r²SCAN gives Mo3Pt/amorphous Al2O3 (remark: a learned potential made the glass) a work function of the separated electrode of 4.19 eV and an unrelaxed W_ad of 2.20 J/m^2. r²SCAN gives crystalline Ti3AlN4 on amorphous HfO2 (remark: a learned potential made the glass) a work function of the separated electrode of 2.452 eV and an unrelaxed W_ad of 2.081 J/m^2. r²SCAN gives Pb3Ti/amorphous ZrO2 (remark: a learned potential made the glass) a work function of the separated electrode of 3.712 eV and an unrelaxed W_ad of 1.009 J/m^2. r²SCAN gives crystalline Ti3AlN4/amorphous HfO2, with 7 O/nm² at the interface (remark: a learned potential made the glass) a work function of the separated electrode of 6.084 eV. r²SCAN gives Hf3Ag on amorphous ZrO2 (remark: a learned potential made the glass) a work function of the separated electrode of 3.629 eV and an unrelaxed W_ad of 4.027 J/m^2. r²SCAN predicts that crystalline Hf3ZrN4 on amorphous HfO2 (remark: a learned potential made the glass) has a work function of the separated electrode of 2.668 eV and an unrelaxed W_ad of 2.601 J/m^2. r²SCAN predicts that largely disordered AlCa/amorphous ZrO2, with 2 O/nm² at the interface (remark: a learned potential made the glass) has a work function of the separated electrode of 2.955 eV and an unrelaxed W_ad of 3.343 J/m^2. r²SCAN predicts that crystalline NbAlN2/amorphous Al2O3, with 2 O/nm² at the interface (remark: a learned potential made the glass) has a work function of the separated electrode of 4.553 eV and an unrelaxed W_ad of 3.537 J/m^2. r²SCAN gives crystalline Ti3ScN4 on amorphous HfSiO4 (remark: a learned potential made the glass) a work function of the separated electrode of 2.351 eV and an unrelaxed W_ad of 1.086 J/m^2. r²SCAN gives crystalline Mo/amorphous ZrO2, with 2 O/nm² at the interface (remark: a learned potential made the glass) a work function of the separated electrode of 4.888 eV and an unrelaxed W_ad of 2.444 J/m^2. r²SCAN gives Tl/amorphous HfSiO4 (remark: a learned potential made the glass) a work function of the separated electrode of 3.488 eV and an unrelaxed W_ad of 0.185 J/m^2. r²SCAN gives Ti3Cd/amorphous Al2O3 (remark: a learned potential made the glass) a work function of the separated electrode of 3.63 eV and an unrelaxed W_ad of 2.07 J/m^2. r²SCAN gives SbY/amorphous Al2O3 (remark: a learned potential made the glass) a work function of the separated electrode of 3.02 eV and an unrelaxed W_ad of 1.57 J/m^2. r²SCAN predicts that crystalline Tc on amorphous Al2O3 with 4.5 O/nm² between them (remark: a learned potential made the glass) has a work function of the separated electrode of 5.445 eV and an unrelaxed W_ad of 2.127 J/m^2. r²SCAN gives crystalline MoZrN2/amorphous ZrO2 (remark: a learned potential made the glass) a work function of the separated electrode of 2.899 eV and an unrelaxed W_ad of 2.806 J/m^2. r²SCAN gives largely disordered AlCu/amorphous ZrO2, with 4.5 O/nm² at the interface (remark: a learned potential made the glass) a work function of the separated electrode of 5.029 eV.